A pair made of Al incorporated on the Zn sublattice and Al incorporated on the Ga sublattice in indium gallium zinc oxide (InGaZnO$_4$) (P2/m) (compositionally ordered alloy) was studied in DFT-HSE06, where its E$_b$ ($\mathrm{Al_{Ga}}$ (q = 0) + $\mathrm{Al_{Zn}}$ (q = +1) -> ($\mathrm{Al_{Ga}}$-$\mathrm{Al_{Zn}}$) (q = +1), isolated defects minus complex) equals 0.00 eV.
Within DFT-r2SCAN, Li3NpSn2S6 (C2/m) is found to have a V$_{zz}$ at the Sn nucleus of 0.90 ×10²¹ V/m² and a quadrupole asymmetry parameter for tin of 0.39.
AgCuHgSnS4 (I-4) was studied in DFT-r2SCAN, where its nearest-neighbour Cu–S distance equals 2.29 Å, its nearest-neighbour Sn–S distance equals 2.44 Å, its nearest-neighbour Ag–S distance equals 2.55 Å and its nearest-neighbour Hg–S distance equals 2.59 Å.
Within DFT-r2SCAN, Y$_2$SiO$_4$Se (Pbcm) is found to have a m$_e$*[100] of 0.95 m_e, an electron effective mass along c of 2.2 m_e and an electron effective mass along b of 3.5 m_e.
ScTi$_2$GaN (P4/mmm) was studied in DFT-r2SCAN, where its mean imaginary dielectric constant ε₂ due to interband transitions at wavelengths of 800 to 2500 nm equals 20.
RbAgHfTeSeS (P2$_1$/m) was studied in r2SCAN+rVV10, where its mean energy of the filled sulfur 3p states measured from the Fermi level equals -4.24 eV.
Within DFT-r2SCAN, Hf4NbC5 (R-3m) is found to have a DOS at the Fermi level (SOC included) of 0.22 per eV per atom and an atomization energy per atom with SOC of 7.86 eV per atom.
Ti$_4$GaCuZn$_6$ (P2/c) ((2+2) SL) was studied in DFT-PBEsol, where its formation energy per atom equals -0.24 eV per atom.
Within vdW-DF-cx, CdZn$_3$S$_3$Se (R3m) is found to have a calculated band-gap energy of 1.33 eV.
Nd$_2$Ir$_7$ (R-3m) was studied in DFT-r2SCAN, where its real dielectric function ε$_1$(633 nm) equals -8.1 and its imaginary permittivity ε″ at 633 nm equals 32.
Fe$_6$SnSi (P4/mmm) (+3.6% uniaxial deformation along [110]) was studied in DFT-PBEsol, where its a equals 4.028 Å, its c equals 5.878 Å, its density equals 8.395 g/cm3, its average nearest-neighbor distance equals 2.459 Å, its shortest center-to-vertex distance in the Fe coordination polyhedron equals 2.423 Å and its maximum first-shell Fe–neighbour separation r$_{max}$ equals 2.939 Å.
Zr on Nd's site in RbNdMo2O8 (Pbcn) (in the growth that favours it most) was studied in r2SCAN with HSE06 band edges (remark: further charges may be stable), where its formation energy (charge +1, Fermi level at VBM) equals -2.81 eV and its formation energy (charge 0, Fermi level at VBM) equals 1.51 eV.